Calculated properties

Task: estimate the HSE06 result for B₂Al₂NAs₃ [#5].
Answer: calculated electronic band gap 0.58 eV

Task: estimate the r²SCAN result for Ga₆Cu [#63].
Answer: interband contribution to ε2 at 0.5 eV 182, interband contribution to ε2 at 0.75 eV 121, interband contribution to ε2 at 1 eV 95, interband contribution to ε2 at 1.25 eV 65, interband contribution to ε2 at 1.5 eV 46 and interband contribution to ε2 at 2 eV 30

Task: estimate the LDA result for Tl₂YCsI₆ [#146] (remark: doubtful: it includes the strain energy of another functional's geometry).
Answer: formation energy from the elements -1.35 eV atom⁻¹

Task: estimate the r2SCAN+U result for TiSc₂NiO₆ [#146].
Answer: average volume per atom 10.9 A^3/atom

Task: estimate the r2SCAN+rVV10 result for amorphous Hf–La–Sr–Si–O (20.5 at.% Hf, 8.3 at.% La, 4 at.% Sr, 3.2 at.% Si and 64 at.% O) (remark: a learned potential made the glass).
Answer: Cahill-Pohl minimum thermal conductivity at 300 K 0.79 W/mK, high-temperature minimum thermal conductivity (Cahill model) 0.86 W/mK, speed of sound (longitudinal) 4.41 km s⁻¹ and S-wave velocity 2.27 km s⁻¹

Task: estimate the r²SCAN result for Sc₂Te [#139] (biaxially strained by +3% in the (001) plane, cell otherwise fixed).
Answer: lowest zone-center optical phonon frequency (negative if imaginary) 82.99 cm-1

Task: estimate the r2SCAN+rVV10 shifted to the HSE06 gap result for BiLaS₃ [#11].
Answer: RI (long-wavelength limit) 3.05, ion-clamped dielectric constant 9.27, index of refraction at 589 nm 3.48, long-wavelength birefringence 0.043, refractive-index anisotropy at 589 nm 0.123 and lowest photon energy with direct absorption coefficient α_dir ≥ 1 μm⁻¹ 2.27 eV

Task: estimate the r²SCAN result for La7Ir2Te2 [Imm2].
Answer: Bader volume averaged over La sites 27.7 Å3, Bader volume averaged over Ir sites 35.9 Å3 and Bader volume averaged over Te sites 41.2 Å3

Q: What does r2SCAN with HSE06 band edges give for a substitutional Mn impurity at the Zn site in ordered Rb₀.₅Na₀.₅ZnP [#164] (growth conditions most conducive to defect formation)?
A: The charge-state -1 formation energy (EF at the VB maximum) is 2.60 eV.

Q: What does r²SCAN give for Zn₂Au₅Cu₂ [#12]?
A: The 3d-projected electron count per Cu site in the occupied bands is 9.8, the occupied Cu 3d band centre relative to EF is -2.62 eV, the 5d-projected electron count per Au site in the occupied bands is 9.8, the occupied Au 5d band centre relative to EF is -4.69 eV, the 3d-projected electron count per Zn site in the occupied bands is 10 and the occupied Zn 3d band centre relative to EF is -7.75 eV.

Q: What does r²SCAN give for Fe₃MnV₄ [#123]?
A: The dip position in the reflection spectrum is 570 nm and the reflectivity at the dip wavelength is 47 %.

Q: What does HSE06 give for HfLiKCl₆ [#163]?
A: The calculated electronic band gap is 5.78 eV.